Simulation summary

TaMo (space group Imma) / DFT-r2SCAN / volume of the conventional unit cell (8 atoms): 133.5 Å³ / volume per atom: 16.69 Å³
SrLi2Ag (space group Cmcm) / DFT-r2SCAN / volume of the conventional unit cell: 422.6 Å³ / number of atoms in the cell: 16
CoSc6AlO12 (space group R-3) / DFT-r2SCAN / unit cell volume (hexagonal axes, 60 atoms): 658.8 Å³
Au5Al3 (space group Cmmm) / DFT-HSE06 / volume of the unit cell: 263.7 Å³ / number of atoms in the cell: 16
CaZn5 (space group P6/mmm) / SevenNet-0 (machine-learned potential) / volume of the unit cell: 107.3 Å³ / number of formula units Z: 1 / volume per atom: 17.88 Å³
Ti2Fe4Al3 (space group R-3m) / DFT-PBEsol / volume of the conventional unit cell (hexagonal axes): 354.8 Å³ / number of atoms in the cell: 27
AlSbO3 (space group R3m) / PET-OMat-S (machine-learned potential) / cell volume V (hexagonal axes): 175.2 Å³ / number of atoms in the cell: 15 / volume per atom: 11.68 Å³
Ta3NbMoS10 (space group R3m) / r²SCAN+rVV10 / unit cell volume (hexagonal axes): 867.6 Å³ / number of atoms in the cell: 45
MnAuGe (space group Cmcm) / DFT-r2SCAN / unit cell volume: 203.3 Å³ / number of formula units Z: 4 / volume per atom: 16.94 Å³
CaIrGaMg (space group R3m) / PET-OMAD-S (machine-learned potential) / cell volume (hexagonal axes, 12 atoms): 262.5 Å³ / volume per atom: 21.88 Å³
Rb2ReI6 (space group Fm-3m) / DFT-r2SCAN (remark: not the ground state) / cell volume V (36 atoms): 1511 Å³ / volume per atom: 41.98 Å³
rock salt lithium iodide / r²SCAN+D4 / cell volume V: 214.6 Å³ / number of formula units Z: 4